NdNi12B6 in Cmc21; r2SCAN; Nd 5d electron count per atom (filled states) 2.1; barycentre of the filled part of the Nd 5d band referenced to the Fermi energy -3.04 eV; Ni 3d electron count per atom (filled states) 8.8; barycentre of the filled part of the Ni 3d band referenced to the Fermi energy -2.41 eV; B 2p electron count per atom (filled states) 2.7; barycentre of the filled part of the B 2p band referenced to the Fermi energy -4.56 eV
La2Pt3SnSi4 in P-4m2; r2SCAN; Sn 5s electron count per atom (filled states) 1.2; barycentre of the filled part of the Sn 5s band referenced to the Fermi energy -8.44 eV; Sn 5p electron count per atom (filled states) 2.5; barycentre of the filled part of the Sn 5p band referenced to the Fermi energy -4.72 eV; Si 3p electron count per atom (filled states) 2.7; barycentre of the filled part of the Si 3p band referenced to the Fermi energy -3.97 eV
AgPdPt2O6 in Cmmm; r2SCAN; Ag 4d electron count per atom (filled states) 9.6; barycentre of the filled part of the Ag 4d band referenced to the Fermi energy -2.62 eV; Pd 4d electron count per atom (filled states) 8.5; barycentre of the filled part of the Pd 4d band referenced to the Fermi energy -2.63 eV; Pt 5d electron count per atom (filled states) 7.6; barycentre of the filled part of the Pt 5d band referenced to the Fermi energy -4.22 eV
YPt5Ge2 in Immm; r2SCAN; Y 4d electron count per atom (filled states) 1.9; barycentre of the filled part of the Y 4d band referenced to the Fermi energy -3.23 eV; Pt 5d electron count per atom (filled states) 9.0; barycentre of the filled part of the Pt 5d band referenced to the Fermi energy -3.89 eV; Ge 4s electron count per atom (filled states) 1.4; barycentre of the filled part of the Ge 4s band referenced to the Fermi energy -10.12 eV
CaHfCl6 in P-31c; r2SCAN+rVV10; Hf 5d electron count per atom (filled states) 2.4; Cl 3p electron count per atom (filled states) 5.5; mean energy of the filled chlorine 3p states measured from the valence band edge -1.31 eV
ordered Ta0.5Nb0.5Si2 in C2/m; r2SCAN; Ta 5d electron count per atom (filled states) 4.3; barycentre of the filled part of the Ta 5d band referenced to the Fermi energy -2.42 eV; Nb 4d electron count per atom (filled states) 4.6; barycentre of the filled part of the Nb 4d band referenced to the Fermi energy -2.33 eV; Si 3p electron count per atom (filled states) 2.7; barycentre of the filled part of the Si 3p band referenced to the Fermi energy -3.66 eV
C20H20F4N8O10 in P-1; r2SCAN+rVV10; N 2p electron count per atom (filled states) 3.6; mean energy of the filled nitrogen 2p states measured from the valence band edge -6.06 eV; F 2p electron count per atom (filled states) 5.2; mean energy of the filled fluorine 2p states measured from the valence band edge -6.00 eV
Ca2NiRuSn4 in Amm2; r2SCAN; Ni 3d electron count per atom (filled states) 9.0; barycentre of the filled part of the Ni 3d band referenced to the Fermi energy -1.89 eV; Ru 4d electron count per atom (filled states) 7.8; barycentre of the filled part of the Ru 4d band referenced to the Fermi energy -1.93 eV; Sn 5s electron count per atom (filled states) 1.5; barycentre of the filled part of the Sn 5s band referenced to the Fermi energy -7.65 eV